{"formula": "MnAu₈In₂", "sg": "No. 12", "xc": "DFT-r2SCAN", "maximum integrated spin magnetization within an atomic sphere [Bohr magnetons]": 4.22}
{"formula": "CdFeTeO₆", "sg": "No. 102", "xc": "r2SCAN+U", "maximum integrated spin magnetization within an atomic sphere [Bohr magnetons]": 3.91, "energy by which the best altermagnetic configuration is favored over the best non-altermagnetic one [meV per magnetic atom]": -56}